Computed values

DFT (LDA) run on InAlO3 [R-3c, rhombohedral] finished: volume of the unit cell (hexagonal axes, Z = 6) = 291.0 Å³
optB88-vdW run on tetragonal silver thiogallate finished: volume of the conventional unit cell = 352.3 Å³, number of atoms in the cell = 16
MACE-MPA-0 (machine-learned potential) run on Th2NBiS [I-4m2, tetragonal] finished: volume of the conventional unit cell = 251.1 Å³, number of formula units Z = 2
r2SCAN+D4 run on YIG [Ia-3d, cubic] finished: cell volume V = 1872 Å³, number of atoms in the cell = 160